* Ca$_2$AgSn$_5$ (I$\bar{4}$2m): r²SCAN bulk modulus 39 GPa
* luzonite-type InGa3P4 (P-43m), holes: HSE06 with spin–orbit coupling Seebeck coefficient (1e+18 cm⁻³ doping, 900 K) 683 uV/K, Seebeck coefficient (1e+19 cm⁻³ doping, 900 K) 485 uV/K, Seebeck coefficient (1e+20 cm⁻³ doping, 900 K) 291 uV/K, Seebeck coefficient (1e+21 cm⁻³ doping, 900 K) 120 uV/K
* SnSb$_2$Te$_4$ (R3m): r2SCAN+rVV10 net magnetic moment μ 0.0 Bohr magnetons per atom
* Li$_3$PaGe$_2$Se$_6$ (C2/m): r²SCAN closest Pa–Se contact distance 2.77 Å, closest Ge–Se contact distance 2.80 Å, closest Li–Se contact distance 2.81 Å